DFT results

Ba3Fe3TaSi2O14 [P321] | DFT-HSE06 (remark: the magnetic order is undecided) | magnetic moment 5.00 μB per formula unit
rhombohedral VBaF6 [R-3m, #166] | revTPSS (remark: another spin order may be lower) | magnetic moment 1.00 μB per formula unit
triclinic Co2CdTlCl8 [P-1, #2] | r2SCAN+U+rVV10 | magnetic moment 0.00 μB per formula unit
tetragonal MnAg2SiS4 [I-42m, #121] | DFT-r2SCAN | magnetic moment 0.00 μB per formula unit
CdZn2TeIBr3 [C2221] | DFT-r2SCAN | magnetic moment 0.00 μB per formula unit
monoclinic PtKTe2 [C2/m, #12] | DFT-PBE | magnetic moment 0.00 μB per formula unit
tetragonal AlZn2AgO4 [I-42m, #121] | DFT-HSE06 | magnetic moment 0.00 μB per formula unit
orthorhombic Ru2Sr2O7 [Cmc2_1, #36] | DFT-r2SCAN | magnetic moment 0.00 μB per formula unit
tetragonal W2B [I4/mcm, #140] | DFT-r2SCAN | magnetic moment 0.00 μB per formula unit
CsBa2Pd2Si15 [Imma] | DFT-r2SCAN | magnetic moment 0.00 μB per formula unit
Na2InSb [Fm-3m] | DFT-r2SCAN | magnetic moment 0.00 μB per formula unit
orthorhombic AgTlTe [Pnma, #62] | DFT-PBE | magnetic moment 0.00 μB per formula unit
tetragonal TaCrO4 [I4_1md, #109] | mBJ (remark: other calculations of this phase find no net moment) | magnetic moment 3.0 μB per formula unit
monoclinic Nb2Ta2CaNa2O8 [P2/m, #10] | DFT-r2SCAN | magnetic moment 0.00 μB per formula unit
MnRh2Pt6 [C2/m] | BLYP (remark: not the ground state) | magnetic moment 3.80 μB per formula unit
rhombohedral NiLiF3 [R-3c, #167] | DFT-r2SCAN | magnetic moment 0.00 μB per formula unit
orthorhombic ZnV12Ge3 [Pmmm, #47] | DFT-r2SCAN | magnetic moment 0.00 μB per formula unit
hexagonal ScBiCl6 [P-6, #174] | r2SCAN+rVV10 | magnetic moment 0.00 μB per formula unit
orthorhombic NiTa4P [Cccm, #66] | DFT-r2SCAN | magnetic moment 0.00 μB per formula unit
tetragonal As2O5 | DFT-HSE06 | magnetic moment 0.00 μB per formula unit
monoclinic FeMnCa4N4 [Cm, #8] | r2SCAN+SOC (remark: not the ground state) | magnetic moment 4.99 μB per formula unit
triclinic RuNiCo6Rh4 [P-1, #2] | DFT-PBEsol (remark: another spin order may be lower) | magnetic moment 11.23 μB per formula unit
monoclinic CaSrP4O12 [C2, #5] | DFT-HSE06 | magnetic moment 0.00 μB per formula unit
CdMnSe2 [Cm] | TASK | magnetic moment 0.00 μB per formula unit
monoclinic IrSrBa3 [Cc, #9] | r2SCAN+rVV10 | magnetic moment 0.2 μB per formula unit
hexagonal Zn7CdK8As8 [P-6m2, #187] | r2SCAN+rVV10 | magnetic moment 0.00 μB per formula unit
monoclinic BiPb2TlCs4O6 [P2_1, #4] | DFT-HSE06 | magnetic moment 0.00 μB per formula unit
cubic Mg2Ge | DFT-HSE06 | magnetic moment 0.00 μB per formula unit
triclinic C22H16Cl4CuS18 [P-1, #2] | r2SCAN+rVV10 | magnetic moment 1.00 μB per formula unit
tetragonal TiSiAs [P4/nmm, #129] | DFT-r2SCAN | magnetic moment 0.00 μB per formula unit
La2RuAlO6 [Fm-3m] | DFT-PBEsol (remark: doubtful; another spin order may be lower) | magnetic moment 0.62 μB per formula unit
tetragonal Ir6AlPt2Cu3S16 [I-42m, #121] | DFT-HSE06 | magnetic moment 0.00 μB per formula unit